Mg2Pt2Zn3 (#12); r²SCAN; compression modulus: 119 GPa